When orthorhombic PtSnS (Pca21) is calculated with r2SCAN, the unit cell volume (Z = 4) is 233.9 Å³. When Pt5Ge (P-1) is calculated with r2SCAN, the cell volume V (Z = 1) is 92.15 Å³. We ran PBEsol on HfTi2Nb3C6 (C2/m) and found that its unit cell volume is 260.6 Å³ and its number of formula units Z is 2. We ran r²SCANh on orthorhombic Ag47InS24 (Amm2) and found that its unit cell volume (144 atoms) is 2962 Å³. When tetragonal CrMn2GaN (P4/mmm) is calculated with LDA, the volume of the unit cell is 102.3 Å³ and the number of formula units Z is 2. When monoclinic Sr2TaN3 (C2/c) is calculated with r²SCAN+rVV10, the cell volume is 842.9 Å³ and the number of formula units Z is 8. We ran PET-OMat-S (machine-learned potential) on rhombohedral ZnPt2In3 (R3m) and found that its volume of the unit cell (hexagonal axes) is 387.9 Å³ and its number of formula units Z is 3. When trigonal Sc2GaN3 (P-3m1) is calculated with PBE, the cell volume V (6 atoms) is 65.65 Å³. We ran LDA on monoclinic SrB2S4 (Cc) and found that its unit cell volume is 1691 Å³ and its number of atoms in the cell is 84. We ran PBEsol on triclinic InAu2AsS4 (P1) and found that its volume of the conventional unit cell (8 atoms) is 190.5 Å³ and its volume per atom is 23.81 Å³. We ran PET-OMAD-S (machine-learned potential) on monoclinic Sn5C4Ge (Cm) and found that its conventional cell volume is 357.5 Å³, its number of formula units Z is 2 and its volume per atom is 17.87 Å³. When HoRh6GeSi3 (P-6m2) is calculated with r2SCAN, the cell volume V is 160.5 Å³ and the number of formula units Z is 1. When cubic Laves phase SrPd2 is calculated with r2SCAN, the volume of the conventional unit cell (Z = 8) is 487.2 Å³. We ran r2SCAN on monoclinic BaAg7FeV7F48 (Cm) and found that its volume of the conventional unit cell is 1818 Å³ and its number of atoms in the cell is 128. When monoclinic cadmium tetraphosphide (CdP4) (P21/c) is calculated with PET-OMat-S+D3(BJ) (machine-learned potential), the unit cell volume is 199.3 Å³ and the number of formula units Z is 2. When orthorhombic BaAl2Te4 (Fddd) is calculated with r²SCAN+rVV10, the volume of the conventional unit cell (224 atoms) is 7930 Å³. We ran mBEEF on hexagonal Nb4MoC2N3 (P-6m2) and found that its unit cell volume is 107.1 Å³, its number of formula units Z is 1 and its volume per atom is 10.71 Å³. When trigonal PdCu4In3 (P3m1) is calculated with PBEsol, the unit cell volume is 131.6 Å³, the number of atoms in the cell is 8 and the volume per atom is 16.45 Å³. We ran PBEsol on Tl2Se (P-3m1) and found that its unit-cell volume is 92.55 Å³ and its number of atoms in the cell is 3. When tetragonal Hf3RhCu2 (P4/mmm) is calculated with SevenNet-l3i5 (machine-learned potential), the conventional cell volume is 102.8 Å³ and the number of formula units Z is 1. When tetragonal LaRuC (P4/nmm) is calculated with r2SCAN, the unit cell volume (6 atoms) is 118.3 Å³. We ran PBEsol on rhombohedral Sr2CaAsPO8 (R3m) and found that its unit cell volume (hexagonal axes) is 505.6 Å³, its number of formula units Z is 3 and its volume per atom is 12.96 Å³. We ran PBEsol on triclinic ZnTlAlSe2STe (P1) and found that its volume of the unit cell is 182.9 Å³ and its number of atoms in the cell is 7. We ran r²SCAN+rVV10 on tetragonal V8Sn (I4/mmm) and found that its unit-cell volume is 253.8 Å³ and its number of atoms in the cell is 18. When Nb2MoPt (P4/mmm) is calculated with PBEsol, the cell volume is 65.37 Å³, the number of atoms in the cell is 4 and the volume per atom is 16.34 Å³. When monoclinic ordered AuGaS0.5Se1.5 (C2) is calculated with PET-OMat-S (machine-learned potential), the unit cell volume is 399.3 Å³ and the number of atoms in the cell is 16. When tetragonal Ni8Sn (I4/mmm) is calculated with SOGGA, the unit cell volume (Z = 2) is 201.0 Å³ and the volume per atom is 11.17 Å³. When CuGeAsTe (R3m) is calculated with HSE06, the unit cell volume (hexagonal axes) is 295.3 Å³, the number of formula units Z is 3 and the volume per atom is 24.61 Å³. We ran PBEsol on BaSr5Au4Zn4As8 (C2/m) and found that its unit cell volume is 1044 Å³ and its number of formula units Z is 2. When monoclinic Sc3V2F15 (Pm) is calculated with r²SCAN+U, the cell volume V (Z = 1) is 323.4 Å³. When tetragonal Mg3NiPd2 (P4/mmm) is calculated with HSE06, the unit cell volume is 90.86 Å³, the number of formula units Z is 1 and the volume per atom is 15.14 Å³. We ran r2SCAN on orthorhombic calcium metaborate (CaB2O4) (Ima2) and found that its cell volume V is 251.4 Å³, its number of atoms in the cell is 28 and its volume per atom is 8.980 Å³.